Task: estimate the r2SCAN+rVV10 result for NbAsSe5 in P2_1/m.
Answer: Nb 4d PDOS at E_F (states/eV/Nb atom) 0.62, As 4s PDOS at E_F (states/eV/As atom) 0.15, As 4p PDOS at E_F (states/eV/As atom) 0.033 and Se 4p PDOS at E_F (states/eV/Se atom) 0.22

Q: What does r²SCAN give for CaAg3Zn2 in Cmcm?
A: The Ca 3d PDOS at E_F (states/eV/Ca atom) is 0.50, the Ag 4d PDOS at E_F (states/eV/Ag atom) is 0.033 and the Zn 3d PDOS at E_F (states/eV/Zn atom) is 0.007.

Task: estimate the r²SCAN result for ZrCuAu2Zn2 in P-3m1.
Answer: Zr 4d PDOS at E_F (states/eV/Zr atom) 1.96, Cu 3d PDOS at E_F (states/eV/Cu atom) 0.11, Au 5d PDOS at E_F (states/eV/Au atom) 0.13 and Zn 3d PDOS at E_F (states/eV/Zn atom) 0.013

Q: What does r²SCAN give for MgZr3 in Pmmn?
A: The Zr 4d PDOS at E_F (states/eV/Zr atom) is 0.91.

Q: What does r²SCAN give for Ti3InH in Pm-3m?
A: The Ti 3d PDOS at E_F (states/eV/Ti atom) is 1.23, the In 5s PDOS at E_F (states/eV/In atom) is 0.008, the In 5p PDOS at E_F (states/eV/In atom) is 0.31 and the H 1s PDOS at E_F (states/eV/H atom) is 0.005.

Q: What does r²SCAN give for La3AgIn3 in C2/m?
A: The La 5d PDOS at E_F (states/eV/La atom) is 0.73, the La 4f PDOS at E_F (states/eV/La atom) is 0.072, the Ag 4d PDOS at E_F (states/eV/Ag atom) is 0.056, the In 5s PDOS at E_F (states/eV/In atom) is 0.015 and the In 5p PDOS at E_F (states/eV/In atom) is 0.51.

Q: What does r²SCAN give for CaYCu2Si4 in Amm2?
A: The Ca 3d PDOS at E_F (states/eV/Ca atom) is 0.20, the Y 4d PDOS at E_F (states/eV/Y atom) is 0.41, the Cu 3d PDOS at E_F (states/eV/Cu atom) is 0.085 and the Si 3p PDOS at E_F (states/eV/Si atom) is 0.19.

Task: estimate the r²SCAN result for SrCu2Ge2 in P4/nmm.
Answer: Sr 4d PDOS at E_F (states/eV/Sr atom) 0.35, Cu 3d PDOS at E_F (states/eV/Cu atom) 0.15, Ge 4s PDOS at E_F (states/eV/Ge atom) 0.060 and Ge 4p PDOS at E_F (states/eV/Ge atom) 0.51

Task: estimate the r2SCAN+rVV10 result for YIn3Te4 in R-3m.
Answer: Y 4d PDOS at E_F (states/eV/Y atom) 0.094, In 5s PDOS at E_F (states/eV/In atom) 0.19, In 5p PDOS at E_F (states/eV/In atom) 0.11, Te 5s PDOS at E_F (states/eV/Te atom) 0.007 and Te 5p PDOS at E_F (states/eV/Te atom) 0.14

Q: What does r²SCAN give for La2Au3Zn5 in Ibam?
A: The La 5d PDOS at E_F (states/eV/La atom) is 1.09, the La 4f PDOS at E_F (states/eV/La atom) is 0.12, the Au 5d PDOS at E_F (states/eV/Au atom) is 0.068 and the Zn 3d PDOS at E_F (states/eV/Zn atom) is 0.007.

Task: estimate the r²SCAN result for DyFe2B2 in I4/mmm.
Answer: Dy 5d PDOS at E_F (states/eV/Dy atom) 0.27, Fe 3d PDOS at E_F (states/eV/Fe atom) 0.48 and B 2p PDOS at E_F (states/eV/B atom) 0.15

Task: estimate the r²SCAN result for Sr2CoPtN in P4/mmm.
Answer: Sr 4d PDOS at E_F (states/eV/Sr atom) 0.021, Co 3d PDOS at E_F (states/eV/Co atom) 0.047, Pt 5d PDOS at E_F (states/eV/Pt atom) 0.052 and N 2p PDOS at E_F (states/eV/N atom) 0.002